Simulation summary

Task: estimate the r2SCAN+rVV10 result for PbFCl-type BaClF.
Answer: formation energy -3.7 eV per atom

Q: What does DFT-r2SCAN give for Zr5Ir2In4 [Pbam, #55]?
A: The formation energy is -0.7 eV per atom.